Computed values

* half-Heusler niobium iron antimonide: PET-OMat-S (machine-learned potential) cell volume V 211.8 Å³, number of formula units Z 4
* lanthanum orthotantalate (LaTaO4) (space group P2/c): HSE06 cell volume V (Z = 2) 165.1 Å³
* lead bismuth oxyiodide (PbBiO2I) (space group I4mm): r²SCAN cell volume (Z = 2) 226.8 Å³, volume per atom 22.68 Å³
* sphalerite-type cadmium(II) selenide: vdW-DF-cx cell volume V 230.4 Å³, number of atoms in the cell 8